Simulation summary

## Tl2Sn3Cl8 (C2/m)
r2SCAN+rVV10 results
energy above the convex hull: 84 meV/atom
atomisation energy per atom: 3.12 eV/atom
mass per unit volume: 4.27 g/cm^3
spin-orbit-corrected formation energy per atom: -1.118 eV/atom

## Ba4Pt2Zn (Cm)
r²SCAN results
total DOS at the Fermi energy calculated with SOC: 0.64 per eV per atom